DFT results

When Be2F3I (space group Cm) (+0.5% uniaxial strain along [010]) is calculated with HSE06+D3, the d_max from Be to its first coordination shell is 1.569 angstrom and the average transverse strain is -0.115 %.